According to a fit to the RPA's screening (on r²SCAN's bands), Be7SiN6 (space group P-4m2) has a screening parameter of 1.49 Å⁻¹.